First-principles data

AgCu₄Hf in #216 by r2SCAN meta-GGA => unit-cell volume (24 atoms) 328.8 Å³
Cs2Cu2Cl3Br3 in Cm by DFT-LDA (remark: doubtful) => unit-cell volume 489.7 Å³, number of atoms in the cell 20
TiNi3Al6 in Amm2 by r2SCAN meta-GGA => unit-cell volume 269.8 Å³, number of formula units Z 2
MnSbO4 in I41md by DFT (PBE) => unit-cell volume (Z = 4) 275.0 Å³